Task: estimate the r2SCAN result for hexagonal Ca3Au2In3 (#189).
Answer: volume 25.4 Å³/atom